Computed values

Q: What does PBEsol give for Mo₃Cr₃Ge₂ (R32, no. 155)?
A: The cell volume (hexagonal axes, Z = 3) is 318.3 Å³.

Task: estimate the r2SCAN result for cubic ZrOS.
Answer: cell volume 187.4 Å³ and number of formula units Z 4

Q: What does PET-OMAD-S (machine-learned potential) give for NbNi3 (Fmmm)?
A: The cell volume is 190.6 Å³ and the number of formula units Z is 4.

Q: What does PET-OMat-S (machine-learned potential) give for AlGa₅As₅Sb (P3m1, no. 156)?
A: The cell volume is 297.2 Å³ and the number of atoms in the cell is 12.

Task: estimate the r2SCAN+rVV10 result for Cu₂BiNaCl₆ (R3̄, no. 148).
Answer: cell volume (hexagonal axes) 726.6 Å³ and number of formula units Z 3

Q: What does PBEsol give for Ti₂LaCsSe₆ (P6̄m2, no. 187)?
A: The cell volume is 239.5 Å³, the number of atoms in the cell is 10 and the volume per atom is 23.95 Å³.

Q: What does r2SCAN+rVV10 give for Ag2CuAsSe2S2 (Pmn21)?
A: The cell volume is 346.7 Å³ and the number of formula units Z is 2.

Task: estimate the PBEsol result for MoNb (Fd3̄m, no. 227).
Answer: cell volume 260.2 Å³, number of atoms in the cell 16 and volume per atom 16.26 Å³

Q: What does PBEsol give for ZrAl₂PbO₆ (P3̄m1, no. 164)?
A: The cell volume (Z = 1) is 121.4 Å³.

Q: What does r2SCAN give for GaZnAu (P6̄2m, no. 189)?
A: The cell volume is 150.0 Å³, the number of atoms in the cell is 9 and the volume per atom is 16.67 Å³.

Task: estimate the MACE-MPA-0+D3(BJ) (machine-learned potential) result for In2SeS (R3m).
Answer: cell volume (hexagonal axes, 12 atoms) 344.3 Å³ and volume per atom 28.69 Å³

Q: What does r2SCAN give for W5Mo4Re3C12 (P-6)?
A: The cell volume (Z = 1) is 246.0 Å³ and the volume per atom is 10.25 Å³.

Task: estimate the PBE result for Mn (Im3̄m, no. 229) (remark: not the ground state).
Answer: cell volume (2 atoms) 21.82 Å³ and volume per atom 10.91 Å³

Q: What does revPBE give for D022 Pd₃Ta (I4/mmm, no. 139)?
A: The cell volume (8 atoms) is 126.2 Å³.

Q: What does PET-OMat-S (machine-learned potential) give for Ta5W (P4/mmm)?
A: The cell volume is 107.1 Å³, the number of formula units Z is 1 and the volume per atom is 17.86 Å³.